Simulation summary

hexagonal Rh6LaGeSb3 in P-6m2
functional: DFT-r2SCAN
absorption of a small sphere in water (400 to 700 nm): 14 μm²/μm³
absorption of a small sphere in water (700 to 1350 nm): 4.7 μm²/μm³

tetragonal intermetallic Zr3Pd2In in P4/mmm
functional: DFT-r2SCAN
absorption of a small sphere in water (400 to 700 nm): 20 μm²/μm³
absorption of a small sphere in water (700 to 1350 nm): 5.7 μm²/μm³

tetragonal intermetallic NiCuZn2 in P4/mmm
functional: DFT-r2SCAN
absorption of a small sphere in water (400 to 700 nm): 22 μm²/μm³
absorption of a small sphere in water (700 to 1350 nm): 3.7 μm²/μm³

orthorhombic Sr2Ru2Rh3B4 (strontium ruthenium rhodium boride) in Fmmm
functional: DFT-r2SCAN
absorption of a small sphere in water (400 to 700 nm): 19 μm²/μm³
absorption of a small sphere in water (700 to 1350 nm): 6.7 μm²/μm³